Computed values

C₈H₄Cu₂IN₅ in C2/c, #15 by r2SCAN+rVV10 → electric field gradient (EFG) Vzz at iodine nuclei 26.3 ×10²¹ V/m², EFG asymmetry parameter η at the I site 0.68, magnitude of CQ(I) 438 MHz, I NQR frequency ν_NQR (highest line) 122 MHz
Ga₃Ru in P4₂/mnm, #136 by r2SCAN → electric field gradient (EFG) Vzz at ruthenium nuclei 1.73 ×10²¹ V/m², EFG asymmetry parameter η at the Ru site 0.42, magnitude of CQ(Ru) 19.2 MHz, Ru NQR frequency ν_NQR (highest line) 5.59 MHz
HgCrO4 in Cmcm by r2SCAN → electric field gradient (EFG) Vzz at chromium nuclei -0.54 ×10²¹ V/m², EFG asymmetry parameter η at the Cr site 0.15, magnitude of CQ(Cr) 1.95 MHz, Cr NQR frequency ν_NQR (highest line) 0.977 MHz
CsF₆NaTc in P3̄1c, #163 by r2SCAN → electric field gradient (EFG) Vzz at fluorine nuclei 10.3 ×10²¹ V/m², EFG asymmetry parameter η at the F site 0.06
Cu₂Ni₄Si₇ in C2/m, #12 by r2SCAN → electric field gradient (EFG) Vzz at copper nuclei -4.31 ×10²¹ V/m², EFG asymmetry parameter η at the Cu site 0.61, magnitude of CQ(Cu) 22.9 MHz, Cu NQR frequency ν_NQR (highest line) 12.1 MHz
I₆InNa₂Tl in R3, #146 by r2SCAN+rVV10 → electric field gradient (EFG) Vzz at thallium nuclei 1.17 ×10²¹ V/m², EFG asymmetry parameter η at the Tl site 0.00, electric field gradient (EFG) Vzz at indium nuclei -0.193 ×10²¹ V/m², EFG asymmetry parameter η at the In site 0.00, magnitude of CQ(In) 3.61 MHz, In NQR frequency ν_NQR (highest line) 0.601 MHz
AgPd₅ in Cmmm, #65 by r2SCAN → electric field gradient (EFG) Vzz at silver nuclei -0.56 ×10²¹ V/m², EFG asymmetry parameter η at the Ag site 0.51
CaCl₄F₄Pb₃ in P4mm, #99 by r2SCAN → electric field gradient (EFG) Vzz at calcium nuclei 1.16 ×10²¹ V/m², EFG asymmetry parameter η at the Ca site 0.00, magnitude of CQ(Ca) 1.15 MHz, Ca NQR frequency ν_NQR (highest line) 0.246 MHz
PdSe₄Te in C2/m, #12 by r2SCAN+rVV10 → electric field gradient (EFG) Vzz at tellurium nuclei -102 ×10²¹ V/m², EFG asymmetry parameter η at the Te site 0.10
Cs4NaAu3 in Pmm2 by r2SCAN → electric field gradient (EFG) Vzz at sodium nuclei 0.88 ×10²¹ V/m², EFG asymmetry parameter η at the Na site 0.77, magnitude of CQ(Na) 2.21 MHz, Na NQR frequency ν_NQR (highest line) 1.21 MHz
BiMg₃Rh₃ in R3̄m, #166 by r2SCAN → electric field gradient (EFG) Vzz at bismuth nuclei 15.6 ×10²¹ V/m², EFG asymmetry parameter η at the Bi site 0.00, magnitude of CQ(Bi) 159 MHz, Bi NQR frequency ν_NQR (highest line) 26.5 MHz
Ti2Mn2IrPtAl2 in P-4m2 by r2SCAN → electric field gradient (EFG) Vzz at titanium nuclei -0.41 ×10²¹ V/m², EFG asymmetry parameter η at the Ti site 0.42, magnitude of CQ(Ti) 2.47 MHz, Ti NQR frequency ν_NQR (highest line) 0.519 MHz, electric field gradient (EFG) Vzz at aluminum nuclei 0.16 ×10²¹ V/m², EFG asymmetry parameter η at the Al site 0.78
Cs2CrH4F10 in P21/c by r2SCAN+U → electric field gradient (EFG) Vzz at cesium nuclei 3.07 ×10²¹ V/m², EFG asymmetry parameter η at the Cs site 0.15, magnitude of CQ(Cs) 0.255 MHz, Cs NQR frequency ν_NQR (highest line) 0.054 MHz, electric field gradient (EFG) Vzz at chromium nuclei -10.2 ×10²¹ V/m², EFG asymmetry parameter η at the Cr site 0.37
C₁₄H₁₁NO₄S in P1̄, #2 by r2SCAN+rVV10 → electric field gradient (EFG) Vzz at nitrogen nuclei 5.61 ×10²¹ V/m², EFG asymmetry parameter η at the N site 0.79, magnitude of CQ(N) 2.77 MHz, N NQR frequency ν_NQR (highest line) 2.62 MHz, electric field gradient (EFG) Vzz at sulfur nuclei 3.40 ×10²¹ V/m², EFG asymmetry parameter η at the S site 0.04
CuMnNi₂ in P4/mmm, #123 by r2SCAN → electric field gradient (EFG) Vzz at manganese nuclei -0.96 ×10²¹ V/m², EFG asymmetry parameter η at the Mn site 0.00, magnitude of CQ(Mn) 7.66 MHz, Mn NQR frequency ν_NQR (highest line) 2.30 MHz, electric field gradient (EFG) Vzz at nickel nuclei 0.51 ×10²¹ V/m², EFG asymmetry parameter η at the Ni site 0.87
C₁₀H₂₂MgO₂ in C2/c, #15 by r2SCAN+rVV10 → electric field gradient (EFG) Vzz at magnesium nuclei -4.98 ×10²¹ V/m², EFG asymmetry parameter η at the Mg site 0.19, magnitude of CQ(Mg) 24.0 MHz, Mg NQR frequency ν_NQR (highest line) 7.14 MHz, electric field gradient (EFG) Vzz at oxygen nuclei -18.7 ×10²¹ V/m², EFG asymmetry parameter η at the O site 0.74
CaLa2VO6 in P21/c by r2SCAN+U → electric field gradient (EFG) Vzz at calcium nuclei 1.64 ×10²¹ V/m², EFG asymmetry parameter η at the Ca site 0.77, magnitude of CQ(Ca) 1.62 MHz, Ca NQR frequency ν_NQR (highest line) 0.324 MHz, electric field gradient (EFG) Vzz at lanthanum nuclei -13.4 ×10²¹ V/m², EFG asymmetry parameter η at the La site 0.40
LiNbO3-type MgO₃Sn by r2SCAN → electric field gradient (EFG) Vzz at magnesium nuclei 0.80 ×10²¹ V/m², EFG asymmetry parameter η at the Mg site 0.00, magnitude of CQ(Mg) 3.87 MHz, Mg NQR frequency ν_NQR (highest line) 1.16 MHz, electric field gradient (EFG) Vzz at tin nuclei 2.49 ×10²¹ V/m², EFG asymmetry parameter η at the Sn site 0.00
C₁₄H₁₁ClF₃N in P1̄, #2 by r2SCAN+rVV10 → electric field gradient (EFG) Vzz at nitrogen nuclei 1.96 ×10²¹ V/m², EFG asymmetry parameter η at the N site 0.35, magnitude of CQ(N) 0.971 MHz, N NQR frequency ν_NQR (highest line) 0.813 MHz, electric field gradient (EFG) Vzz at chlorine nuclei -0.79 ×10²¹ V/m², EFG asymmetry parameter η at the Cl site 0.44
AlGa₂La in C2/m, #12 by r2SCAN → electric field gradient (EFG) Vzz at lanthanum nuclei 1.88 ×10²¹ V/m², EFG asymmetry parameter η at the La site 0.96, magnitude of CQ(La) 9.37 MHz, La NQR frequency ν_NQR (highest line) 1.81 MHz, electric field gradient (EFG) Vzz at aluminum nuclei -0.86 ×10²¹ V/m², EFG asymmetry parameter η at the Al site 0.04
AgBa₄Rh in C2/c, #15 by r2SCAN+rVV10 → electric field gradient (EFG) Vzz at rhodium nuclei 3.65 ×10²¹ V/m², EFG asymmetry parameter η at the Rh site 0.83, electric field gradient (EFG) Vzz at silver nuclei 0.98 ×10²¹ V/m², EFG asymmetry parameter η at the Ag site 0.53
GdNi₅Si₃ in Pnma, #62 by r2SCAN → electric field gradient (EFG) Vzz at gadolinium nuclei 4.80 ×10²¹ V/m², EFG asymmetry parameter η at the Gd site 0.09, magnitude of CQ(Gd) 147 MHz, Gd NQR frequency ν_NQR (highest line) 73.8 MHz
CeVO4Cl in C2/m by r2SCAN → electric field gradient (EFG) Vzz at cerium nuclei 4.54 ×10²¹ V/m², EFG asymmetry parameter η at the Ce site 0.76, electric field gradient (EFG) Vzz at vanadium nuclei 4.74 ×10²¹ V/m², EFG asymmetry parameter η at the V site 0.15, magnitude of CQ(V) 5.96 MHz, V NQR frequency ν_NQR (highest line) 1.27 MHz
NbTe₄Zr₂ in C2/m, #12 by r2SCAN+rVV10 → electric field gradient (EFG) Vzz at zirconium nuclei -4.96 ×10²¹ V/m², EFG asymmetry parameter η at the Zr site 0.10, magnitude of CQ(Zr) 21.1 MHz, Zr NQR frequency ν_NQR (highest line) 6.32 MHz, electric field gradient (EFG) Vzz at niobium nuclei -3.30 ×10²¹ V/m², EFG asymmetry parameter η at the Nb site 0.96
C₈H₁₁N₃O₄Zn in P1̄, #2 by r2SCAN+rVV10 → electric field gradient (EFG) Vzz at zinc nuclei 2.98 ×10²¹ V/m², EFG asymmetry parameter η at the Zn site 0.17, magnitude of CQ(Zn) 8.80 MHz, Zn NQR frequency ν_NQR (highest line) 2.62 MHz
Cu₂La₂Y in P4/mbm, #127 by r2SCAN → electric field gradient (EFG) Vzz at copper nuclei 5.52 ×10²¹ V/m², EFG asymmetry parameter η at the Cu site 0.11, magnitude of CQ(Cu) 29.3 MHz, Cu NQR frequency ν_NQR (highest line) 14.7 MHz
C₆H₂₄Br₂N₄O₂ in P2₁/c, #14 by r2SCAN+rVV10 → electric field gradient (EFG) Vzz at oxygen nuclei -12.9 ×10²¹ V/m², EFG asymmetry parameter η at the O site 0.86, magnitude of CQ(O) 7.97 MHz, O NQR frequency ν_NQR (highest line) 2.16 MHz, electric field gradient (EFG) Vzz at bromine nuclei -5.29 ×10²¹ V/m², EFG asymmetry parameter η at the Br site 0.66
Ni₅Sc₄Y in P4/mmm, #123 by r2SCAN → electric field gradient (EFG) Vzz at yttrium nuclei -7.22 ×10²¹ V/m², EFG asymmetry parameter η at the Y site 0.00
InLa₂Pd in P4/mmm, #123 by r2SCAN → electric field gradient (EFG) Vzz at lanthanum nuclei -0.90 ×10²¹ V/m², EFG asymmetry parameter η at the La site 0.00, magnitude of CQ(La) 4.46 MHz, La NQR frequency ν_NQR (highest line) 0.956 MHz, electric field gradient (EFG) Vzz at palladium nuclei 1.24 ×10²¹ V/m², EFG asymmetry parameter η at the Pd site 0.00
AgBr₈NpTl₂ in P2/m, #10 by r2SCAN+U → electric field gradient (EFG) Vzz at thallium nuclei -8.62 ×10²¹ V/m², EFG asymmetry parameter η at the Tl site 0.70, electric field gradient (EFG) Vzz at silver nuclei -1.52 ×10²¹ V/m², EFG asymmetry parameter η at the Ag site 0.01
RbLiNpSe3 in Cmcm by r2SCAN+rVV10 → electric field gradient (EFG) Vzz at rubidium nuclei 1.62 ×10²¹ V/m², EFG asymmetry parameter η at the Rb site 0.05, magnitude of CQ(Rb) 5.24 MHz, Rb NQR frequency ν_NQR (highest line) 2.62 MHz, electric field gradient (EFG) Vzz at lithium nuclei -0.045 ×10²¹ V/m², EFG asymmetry parameter η at the Li site 0.96
BaCa2SnBr8 in P2/m by r2SCAN+rVV10 → electric field gradient (EFG) Vzz at barium nuclei 2.43 ×10²¹ V/m², EFG asymmetry parameter η at the Ba site 0.76, magnitude of CQ(Ba) 13.9 MHz, Ba NQR frequency ν_NQR (highest line) 7.57 MHz, electric field gradient (EFG) Vzz at calcium nuclei 0.94 ×10²¹ V/m², EFG asymmetry parameter η at the Ca site 0.40